Task: estimate the SevenNet-l3i5 (machine-learned potential) result for Ti6CSb2 [P-62m].
Answer: lowest zone-centre optic mode frequency (negative when imaginary) 90.26 cm-1

Q: What does r²SCAN+rVV10 give for Ba2MgSnS5 [Cmc21] (for T = 300 K)?
A: The median vg of heat-carrying phonons along the κ_max direction is 1.4 km/s and the median τ of heat-carrying phonons along the κ_max direction is 3.0 ps.

Q: What does SCAN give for Ba2Mn2O5 [P4/mmm] (remark: not the ground state)?
A: The total magnetic moment per atom is 0.89 μB/atom.

Q: What does r²SCAN with spin–orbit coupling give for Au2O3 [Fdd2] (remark: The undoped crystal's own electrons and holes change the coefficient by 10 μV/K or more up to 10¹⁸ per cm³ at 900 K, and the second set's often at heavier doping and lower temperature too. Those values hang on the gap, and on giving electrons and holes the same relaxation time. r2SCAN usually makes a gap too narrow. HSE06 gives these bands a gap of 2.47 eV)?
A: The Sa (undoped, 900 K) is -501 μV K⁻¹, the intrinsic Sbb(900 K) is -311 μV K⁻¹ and the Sc (undoped, 900 K) is -585 μV K⁻¹.

Q: What does r²SCAN+rVV10 give for hexagonal LaCl3 [P63/m] (at 300 K)?
A: The phononic part of the thermal conductivity for heat flow along the crystallographic a axis is 2.2 W/m-K, the κ_lat (b axis) is 2.2 W/m-K and the lattice thermal conductivity along the c axis is 3.6 W/m-K.

Q: What does r2SCAN meta-GGA give for Sr8Pt2In [C2/m]?
A: The DOS at EF with SOC is 0.81 per eV per atom.

Q: What does r2SCAN meta-GGA give for LiCd2AlSe4 [I-4] (under an applied pressure of 8 GPa)?
A: The volume is 22.5 A^3/atom.

Task: estimate the revPBE result for zinc-blende BAs.
Answer: K0 126 GPa
When it is measured, the bulk modulus is 148 GPa (cubic).